DFT results

Compound; Space group; System; Method; Result
Sr2ZrTiO6; P4/mmm; on the lattice of Ca2ZrTiO6; DFT (r2SCAN); "average nearest-neighbor distance ⟨d_NN⟩ 2.122 angstrom; average Sr-site bond length (12 nearest neighbors) 2.827 angstrom"
Sr₆Pd₂Zn; P3̄1m, trigonal; -; DFT (r2SCAN); "plasma energy 1.89 eV; square root of the mean-square Fermi velocity 3.79 ×10⁵ m/s; ω_p,min 1.83 eV; ω_p,max 1.92 eV"